Computed values

Task: estimate the GGA-PBEsol result for orthorhombic Au5Si3 (space group #44).
Answer: unit cell volume 275.8 Å³ and number of atoms in the cell 16

Task: estimate the r²SCANh result for triclinic Zn8Ti7SiN16 (space group #1).
Answer: unit cell volume 374.4 Å³, number of formula units Z 1 and volume per atom 11.70 Å³

Task: estimate the PET-OMAD-S (machine-learned potential) result for orthorhombic Ag2HgSnS2Te2 (space group #42).
Answer: unit cell volume 901.2 Å³ and number of formula units Z 4

Task: estimate the r²SCAN result for monoclinic Sr2Y2O5 (space group #11).
Answer: unit cell volume 827.8 Å³ and number of formula units Z 6

Q: What does PBE0+SOC give for orthorhombic NaLuRhSb (space group #44)?
A: The unit cell volume (8 atoms) is 151.0 Å³.

Q: What does HSE give for ScAu4Sn (space group P6/mmm)?
A: The volume of the unit cell is 116.8 Å³ and the number of atoms in the cell is 6.

Q: What does GGA-PBEsol give for tetragonal MnFe2Si (space group #131)?
A: The conventional cell volume (16 atoms) is 168.7 Å³.

Q: What does vdW-DF2 give for klockmannite copper monoselenide?
A: The cell volume is 275.3 Å³ and the number of atoms in the cell is 12.

Task: estimate the r²SCAN result for rhombohedral TeO3 (tellurium trioxide) (space group #167).
Answer: unit cell volume (hexagonal axes, 24 atoms) 277.0 Å³

Task: estimate the GGA-PBE result for tetragonal CaPt4Cd4 (space group #139).
Answer: volume of the unit cell (18 atoms) 335.7 Å³

Q: What does PET-OMat-S (machine-learned potential) give for rhombohedral MnZnHf2O6 (space group #146)?
A: The cell volume (hexagonal axes) is 365.6 Å³ and the number of atoms in the cell is 30.

Task: estimate the r²SCAN+rVV10 result for wolframite-type nickel molybdate (remark: not the ground state).
Answer: cell volume V 124.5 Å³ and number of formula units Z 2